Within r2SCAN+rVV10 and r2SCAN, strontium dithionate [R3] is found to have a Frohlich constant for electrons of 3.61, a stabilisation energy of the electron polaron of 173 meV, a Fröhlich coupling constant α for holes of 6.96 and an average longitudinal optical (LO) phonon energy of 46 meV. Within DFT-r2SCAN, Ag1 Ca1 F1 Te1 [P4/nmm] is found to have a Frohlich constant for electrons of 1.17, a stabilisation energy of the electron polaron of 35 meV, a polaronic electron mass of 0.33 m_0 and an average longitudinal optical (LO) phonon energy of 29 meV. P3 Rb1 Zn4 [P4/mmm] was studied in DFT-r2SCAN, where its Frohlich constant for electrons equals 0.963, its stabilisation energy of the electron polaron equals 26 meV, its polaronic electron mass equals 0.32 m_0 and its average longitudinal optical (LO) phonon energy equals 28 meV. Al1 Ba1 N7 O2 Si5 [P1] was studied in DFT-r2SCAN, where its Frohlich constant for electrons equals 2.66, its stabilisation energy of the electron polaron equals 130 meV, its polaronic electron mass equals 0.91 m_0, its Fröhlich coupling constant α for holes equals 4.95, its polaron binding energy Ep (holes) equals 253 meV and its average longitudinal optical (LO) phonon energy equals 47 meV. Bi1 La3 O6 [R-3] was studied in DFT-r2SCAN, where its Frohlich constant for electrons equals 6.73, its Fröhlich coupling constant α for holes equals 7.26 and its average longitudinal optical (LO) phonon energy equals 42 meV. Within DFT-r2SCAN, LuP3O9 [Cc] is found to have a Frohlich constant for electrons of 2.54, a stabilisation energy of the electron polaron of 178 meV, a polaronic electron mass of 0.89 m_0 and an average longitudinal optical (LO) phonon energy of 68 meV. Ge1 In2 S4 [Pnma] was studied in DFT-r2SCAN, where its Frohlich constant for electrons equals 0.702, its stabilisation energy of the electron polaron equals 24 meV, its polaronic electron mass equals 0.32 m_0, its Fröhlich coupling constant α for holes equals 1.17, its polaron binding energy Ep (holes) equals 40 meV and its m_pol (holes) equals 0.93 m_0. Within r2SCAN+rVV10 and r2SCAN, Lu1 Te2 Tl1 [R-3m] is found to have a Frohlich constant for electrons of 1.38, a stabilisation energy of the electron polaron of 22 meV, a polaronic electron mass of 0.61 m_0, a Fröhlich coupling constant α for holes of 0.847, a polaron binding energy Ep (holes) of 13 meV and a m_pol (holes) of 0.23 m_0.